{"compound": "non-crystalline Ta0.44W0.33Nb0.23O2.665", "method": "r2SCAN+rVV10", "remark": "a learned potential made the glass", "volumetric mass density [g cm⁻³]": 5.674, "modulus of elasticity [GPa]": 61.180, "mean coordination of the cations": 5.451, "average bond length d_avg [Å]": 1.922, "E_form [eV atom⁻¹]": -2.670}
{"compound": "Hf2TiAlN", "space_group": "P4/mmm", "method": "r²SCAN", "imaginary dielectric function ε_2 (interband only) at 0.5 eV": 58, "imaginary dielectric function ε_2 (interband only) at 0.75 eV": 46, "imaginary dielectric function ε_2 (interband only) at 1 eV": 34, "imaginary dielectric function ε_2 (interband only) at 1.25 eV": 23, "imaginary dielectric function ε_2 (interband only) at 1.5 eV": 19, "imaginary dielectric function ε_2 (interband only) at 2 eV": 17}
{"compound": "Mn2Co6Al7Pb", "space_group": "P4/nmm", "method": "r²SCAN", "atomic volume [A^3/atom]": 13.2}
{"compound": "TaNbMo4", "space_group": "Cmmm", "method": "r²SCAN", "volume-normalized absorption cross section of a small nanosphere in water (400–700 nm) [μm²/μm³]": 9.8, "volume-normalized absorption cross section of a small nanosphere in water (700–1350 nm) [μm²/μm³]": 3.9}
{"compound": "carborundum", "space_group": "P63mc", "method": "r²SCAN", "remark": "signs depend on the cell's orientation", "piezoelectric stress coefficient e15 [C/m²]": 0.02, "piezoelectric stress coefficient e31 [C/m²]": -0.01, "piezoelectric stress coefficient e33 [C/m²]": 0.06}
{"compound": "Na2YCuF8", "space_group": "P-1", "method": "r2SCAN shifted to the HSE06 gap", "RI (long-wavelength limit)": 1.51, "ε_∞": 2.28, "refractive index n (λ = 589 nm)": 1.54, "long-wavelength Δn": 0.204, "589 nm birefringence": 0.238, "Abbe number (ν_d)": 23}
{"compound": "SrAg2Te2", "space_group": "P-3m1", "method": "HSE06 + spin-orbit coupling", "900 K intrinsic carrier concentration [per cm³]": 1.2e+15}
{"compound": "Ni4Rh7Ir", "space_group": "P-1", "method": "r²SCAN", "minimum Ni–Rh interatomic distance [Å]": 2.57, "Rh–Rh nearest-neighbor distance [Å]": 2.57, "minimum Ni–Ir interatomic distance [Å]": 2.63}
{"compound": "amorphous As36Ga19Se45", "method": "r2SCAN+rVV10", "remark": "a learned potential made the glass", "harmonic lattice specific heat C_V at 100 K [J/g·K]": 0.222, "harmonic lattice specific heat C_V at 150 K [J/g·K]": 0.270, "harmonic lattice specific heat C_V at 200 K [J/g·K]": 0.292, "harmonic lattice specific heat C_V at 250 K [J/g·K]": 0.305, "harmonic lattice specific heat C_V at room temperature [J/g·K]": 0.312, "harmonic lattice specific heat C_V at 400 K [J/g·K]": 0.319}
{"compound": "Hf3Ge2", "space_group": "P4/mbm", "method": "HISS", "density of states within about 0.4 eV of the Fermi energy [states/eV per atom]": 0.457}
{"compound": "RbLuYSbO6", "space_group": "C2", "method": "r2SCAN0", "atomic volume [A^3/atom]": 16.2}
{"compound": "CaPd4Zn2In", "space_group": "R-3m", "method": "r²SCAN", "remark": "elastically unstable", "elastic stiffness C11 [GPa]": 153, "elastic stiffness C12 [GPa]": 103, "elastic stiffness C13 [GPa]": 88.5, "elastic stiffness C33 [GPa]": 136, "elastic stiffness C44 [GPa]": 8.6, "elastic stiffness C14 [GPa]": -15.9}